Computed values

InSbTe (space group Pnma); rev-vdW-DF2; unit cell volume 402.1 Å³; number of formula units Z 4
CsYSTe (space group R3m, rhombohedral); PET-MAD-S 1.6 (machine-learned potential); unit cell volume (hexagonal axes, 12 atoms) 406.6 Å³
MgHfIrAl (space group F-43m, cubic); SevenNet-0 (machine-learned potential); unit cell volume (16 atoms) 277.9 Å³
W2VSnTe8 (space group P3m1); r²SCAN+rVV10 (remark: doubtful); unit cell volume (12 atoms) 332.3 Å³
SnGeSi (space group Pmm2, orthorhombic); PET-OMAD-S (machine-learned potential); unit cell volume (Z = 4) 304.2 Å³; volume per atom 25.35 Å³
InGaO3 (space group R32, rhombohedral); PET-MAD-S 1.6 (machine-learned potential); unit cell volume (hexagonal axes) 334.3 Å³; number of atoms in the cell 30
Bi3PS3Te3 (space group Pm); r²SCAN+rVV10; unit cell volume 290.4 Å³; number of atoms in the cell 10
KRh2Pb2 (space group I4/mmm); GGA-PBE; unit cell volume (Z = 2) 272.6 Å³; volume per atom 27.26 Å³
HfPt2Te6 (space group R-3); r²SCAN+D3(BJ); unit cell volume (hexagonal axes) 782.5 Å³; number of formula units Z 3
marcasite-type ruthenium diphosphide (space group Pnnm, orthorhombic); r²SCAN; unit cell volume (Z = 2) 87.32 Å³
ZrTiN2Cl2 (space group Pmm2, orthorhombic); PET-OMAD-S+D3(BJ) (machine-learned potential); unit cell volume 102.1 Å³; number of formula units Z 1
CaGe2Si2 (space group P6_3/mmc, hexagonal); GGA-PBEsol; unit cell volume (10 atoms) 198.6 Å³; volume per atom 19.86 Å³
LaCoInGa (space group Cmmm, orthorhombic); vdW-DF; unit cell volume 368.5 Å³; number of formula units Z 4
Sr2FeAmO6 (space group Fm-3m, cubic); r²SCAN+U; unit cell volume (40 atoms) 544.4 Å³
GeSi5 (space group P3m1, trigonal); GGA-PBEsol; unit cell volume 122.7 Å³; number of formula units Z 1
LiNbO3-type zinc tin trioxide; HSE; unit cell volume (hexagonal axes, Z = 6) 336.6 Å³